Calculated properties

formula  symmetry  case  method  deepest defect level measured from the nearest band edge [eV]
perovskite YGaO3  Pnma  interstitial Al  r2SCAN, against HSE06's band edges  1.59